DFT results

Crystal & Symmetry & Theory & Remark & Result \\
\hline
Sn$_4$ZnIr$_3$Sr$_2$ & P$\bar{4}$m2, #115 & r2SCAN & - & electronic DOS at the Fermi energy 0.61 per eV per atom \\
C$_8$H$_8$O$_3$S & P2$_1$/c, #14 & r2SCAN+rVV10 & - & energy above the convex hull 238 meV/atom; atomisation energy per atom 4.87 eV per atom; crystal density 1.60 g/cm^3 \\
AgIn₂AsTe₂ & I4̄m2, No. 119 & r2SCAN+rVV10 & - & ΔE(VB1–VB2) 0.00 eV \\
AuSn (10$\bar{1}$0) on top of NdPt$_2$ (100) & - & r2SCAN+rVV10 & - & work of separation 2.54 J/m2; shortest interatomic distance across the interface 2.59 Å; contact potential difference Φ(AuSn) − Φ(NdPt$_2$) 0.66 eV \\
GdHBr$_2$ & P6$_3$/mmc, #194 & r2SCAN+rVV10 & - & energy separation to the next valence band of the same spin 0.22 eV \\
ScTiAs2 & R-3m & r2SCAN & - & ⟨μ$_{spin}$(Ti)⟩ including induced moments 0.47 μ_B \\
N$_2$TeSe$_2$ & C2/m, #12 & r2SCAN+rVV10 & - & mean N Bader volume 18.9 Å³; mean Te Bader volume 22.0 Å³; mean Se Bader volume 33.7 Å³ \\
GaPd$_5$Y$_6$ & Cmmm, #65 & r2SCAN & - & volume per atom 21.7 Å3/atom \\
BeCd$_3$Se$_4$ & P$\bar{4}$3m, #215 & full matrix elements in PBEsol, on HSE06's bands & - & hole mobility μ$_h$ (full matrix elements) 26 cm² V⁻¹ s⁻¹ \\
Ca$_2$SiO$_4$ & C2/c, #15 & r2SCAN & - & shortest Si–O distance 1.60 Å; shortest Ca–O distance 2.20 Å \\
AlAs$_{0.375}$Sb$_{0.625}$/Si$_{0.125}$Ge$_{0.75}$Sn$_{0.125}$ heterojunction grown on In$_{0.42}$Ga$_{0.58}$As(110) & - & HSE06+SOC & - & VBM of AlAs$_{0.375}$Sb$_{0.625}$ relative to Si$_{0.125}$Ge$_{0.75}$Sn$_{0.125}$ -0.581 eV; computed E$_g$(AlAs$_{0.375}$Sb$_{0.625}$) 1.12 eV; computed E$_g$(Si$_{0.125}$Ge$_{0.75}$Sn$_{0.125}$) 0.273 eV \\
Co2Ni & I4/mmm & MS1 & doubtful: it includes the strain energy of another functional's geometry & formation energy per atom -0.10 eV per atom \\